compound, space group, method, remark, photon energy hν at the 1 per micron onset of direct absorption [eV], calculated onset energy in excess of the band gap E_g [eV], photon energy hν at the 10 per micron onset of direct absorption [eV], direct absorption coefficient at 589 nm [per μm], limiting efficiency of a 0.5-micrometre-thick solar cell based on the direct absorption spectrum [%]
monoclinic NaPaGeO5, "C2/c, monoclinic", r2SCAN shifted to the HSE06 gap, -, 5.77, 0.43, 6.03, 0.00, 0.0
monoclinic K4BaGe3O9, "C2, monoclinic", r2SCAN shifted to the HSE06 gap, -, 5.38, 0.25, 6.28, 0.00, 0.0
trigonal CsMnMoCl6, "P312, trigonal", r2SCAN+U+rVV10 shifted to the HSE06 gap, -, 4.19, 0.53, 5.61, 0.00, 0.0
CsH2SI, Pmma, r2SCAN+rVV10 shifted to the HSE06 gap, -, 4.88, 0.16, 5.51, 0.00, 0.0
RbNdMo2O8, Pbcn, r2SCAN shifted to the HSE06 gap, 4f levels left out, 5.38, 0.25, 5.56, 0.00, 0.0
monoclinic NaCr(CO3)(SO4), "P21, monoclinic", r2SCAN+U shifted to the HSE06 gap, -, 5.30, 0.42, 5.77, 0.00, 0.0
MgCr2O4, Cmcm, r2SCAN+U shifted to the HSE06 gap, -, 4.53, 0.11, 4.97, 0.00, 0.0
TiSn3O8, Immm, r2SCAN shifted to the HSE06 gap, -, 4.51, 0.74, 4.92, 0.00, 0.0
monoclinic LaTa2O5N, "Pc, monoclinic", r2SCAN shifted to the HSE06 gap, -, 3.75, 0.21, 4.16, 0.00, 0.3
monoclinic C13H16O3, "P21, monoclinic", r2SCAN+rVV10 shifted to the HSE06 gap, -, 4.88, 0.01, 5.82, 0.00, 0.0